First-principles data

Task: estimate the HSE06 result for the titanium selenide Ti2Se3 [C2/c].
Answer: sizes of the largest moments within atomic spheres (Ti) 0.80 μB

Task: estimate the PBEsol+DMFT result for Ge substituting for Ga in Ru3FeGa2 [P4/mmm] (1 in 8).
Answer: largest lasting moment of a d shell in the paramagnet 2.520 μB and largest instantaneous moment of a d shell 2.773 μB

Q: What does r2SCAN give for the Cr-Al compound Cr7Al45 [C2/m]?
A: The magnetic moment is 0.00 μB/atom.

Task: estimate the r2SCAN+rVV10 result for C8H10O8P2U [P21/c].
Answer: nearest neighbours (H–O) 0.99 Å, nearest neighbours (H–C) 1.08 Å, nearest neighbours (C–C) 1.39 Å, nearest neighbours (P–O) 1.52 Å and nearest neighbours (U–O) 1.80 Å

Task: estimate the r2SCAN result for Sr2Ag(PO4)2 [C2/m] (at a temperature of 600 K).
Answer: cubic forces at classical thermal displacements percent of harmonic 21, four phonon percent of heat carrying phonons scattering 23 and tunnelling percent of conductivity 31

Task: estimate the r2SCAN result for BaPd2Ge2 [P4/nmm].
Answer: volume 21.1 Å³/atom

Q: What does r2SCAN give for calcium selenate (CaSeO4) [I4_1/amd]?
A: The electron effective mass is 0.56 m_e.

Q: What does r2SCAN+rVV10 with HSE06 band edges give for F on the S site (F_S) in BaAg2SnSeS3 [P1] (Wyck. 1a, frac. coords. 0.56 0.65 0.48, most defect-favoring growth limit)?
A: The formation energy with Fermi level in mid gap is 1.52 eV.

Task: estimate the r2SCAN result for ZrTi6Sn6 [P6/mmm].
Answer: bulk modulus 99 GPa

Q: What does HSE06 give for Si migration by the interstitial mechanism in GaN [P63mc] (wurtzite, charge +2) (remark: In r2SCAN a form with the displaced host atom further from the guest, or the host further rearranged, lies up to 0.3 eV below the lowest compact form)?
A: The migration barrier (within the (0 0 1) plane) is 1.25 eV.

Task: estimate the r2SCAN result for Sr3Pd7In2 [R-3m].
Answer: resistivity times mean free path along worst axis 28.5 ×10⁻¹⁶ Ω m²

Q: What does r2SCAN+rVV10 give for SnN2I2 [C2/m]?
A: The hole mass (along a) is 1.1 m_e, the hole mass (along b) is 1.2 m_e and the hole mass (along c) is 33 m_e.

Task: estimate the r2SCAN result for the Sc-Ru-Ga compound Sc6RuGa2 [P-62m].
Answer: mean Bader basin volume (Sc) 13.4 Å³, mean Bader basin volume (Ru) 38.0 Å³ and mean Bader basin volume (Ga) 34.1 Å³

Q: What does r2SCAN with HSE06 band edges give for As on the Ge site (As_Ge) in pseudowollastonite-type barium germanate (8f (0.12, 0.46, 0.25), growth conditions giving the lowest defect formation energy)?
A: The formation energy with Fermi level at valence band top (charge +1) is -2.41 eV, the formation energy with Fermi level at valence band top (charge 0) is 1.79 eV and the formation energy with Fermi level at valence band top (charge -1) is 4.90 eV.

Q: What does r2SCAN+rVV10 give for amorphous Si50P30K20 oxide (remark: a learned potential made the glass)?
A: The density is 2.37 g/cm³.

Q: What does HSE12s give for the (110) face of Sc-Au-Ag compound ScAuAg [P4/mmm] (thickness t = 7.4 Å)?
A: The calculated band gap is 0.00 eV.

Task: estimate the r2SCAN result for YZn11Ge [C2/m].
Answer: volume 15.6 Å³/atom

Task: estimate the r2SCAN+rVV10 result for HfZr3SSe7 [P3m1] (remark: doubtful: it includes the strain energy of another functional's geometry).
Answer: formation energy -1.60 eV/atom

Q: What does r2SCAN give for LiHF2 [R-3m]?
A: The hole mass (in the ab plane) is 4.2 m_e and the hole mass (along c) is 5.2 m_e.

Task: estimate the HSE06 result for Li4Co7O16 [P21].
Answer: formation energy -1.22 eV/atom

Q: What does r2SCAN give for the barium tin oxide BaSn3O4 [P-62c] (at a temperature of 600 K)?
A: The median speed (heat carriers along the best direction) is 2.0 km/s and the median lifetime (heat carriers along the best direction) is 5.5 ps.

Q: What does r2SCAN give for B2N2Se [P1]?
A: The density is 2.34 g/cm³, the energy above competing phases is 23 meV/atom and the cohesive energy is 5.98 eV/atom.

Task: estimate the HSE06 result for M-Nb2O5 [I4/mmm] (+1% uniaxial strain along [110]).
Answer: mean transverse strain -0.192 %

Q: What does r2SCAN give for YBiCu2O2Se2 [P4mm]?
A: The electron Frohlich coupling is 0.837, the electron polaron binding is 25 meV, the electron polaron mass is 0.25 m_e and the mean longitudinal polar phonon is 30 meV.